Computed values

Calculations on C<sub>18</sub>H<sub>8</sub>N<sub>4</sub>S<sub>2</sub> in C2/m with r²SCAN+D3(BJ)-ATM yield a unit-cell volume (Z = 2) of 682.2 Å³. Calculations on TaPt<sub>2</sub> in Fd-3m with revTPSS yield a unit-cell volume (24 atoms) of 387.8 Å³. With DFT-r2SCAN, we obtain for NbMoCN in P3m1 a unit-cell volume of 43.30 Å³ and a number of atoms in the cell of 4. With r²SCAN+rVV10, we obtain for In<sub>2</sub>Ga<sub>2</sub>PSb<sub>3</sub> in P3m1 a unit-cell volume of 234.8 Å³ and a number of atoms in the cell of 8. With rigid-ion Morse (force field), we obtain for Li<sub>4</sub>SiGe<sub>3</sub>O<sub>10</sub> in P1 a unit-cell volume of 230.2 Å³ and a number of atoms in the cell of 18. With optB86b-vdW, we obtain for RbCaSbI<sub>6</sub> in P312 a unit-cell volume (9 atoms) of 413.7 Å³ and a volume per atom of 45.96 Å³. Calculations on Ga2SeS in R3m with PBE+D3(BJ) yield a unit-cell volume (hexagonal axes, 12 atoms) of 278.1 Å³ and a volume per atom of 23.17 Å³. Calculations on In<sub>2</sub>AlGa<sub>3</sub>Te<sub>5</sub>Se in Cm with PET-OMAD-S+D3(BJ) (machine-learned potential) yield a unit-cell volume (Z = 2) of 682.5 Å³. Calculations on RhBi<sub>2</sub> in I4/mmm with r²SCAN+rVV10 yield a unit-cell volume (Z = 2) of 144.7 Å³ and a volume per atom of 24.11 Å³. Calculations on In<sub>2</sub>TaAsO<sub>8</sub> in Cmmm with DFT-r2SCAN yield a unit-cell volume (24 atoms) of 279.4 Å³. Calculations on InGaAs<sub>2</sub> in Cm with MACE-MPA-0 (machine-learned potential) yield a unit-cell volume of 427.3 Å³, a number of atoms in the cell of 16 and a volume per atom of 26.71 Å³. With DFT-PBEsol, we obtain for CoSnSi in F-43m a unit-cell volume of 189.9 Å³ and a number of formula units Z of 4.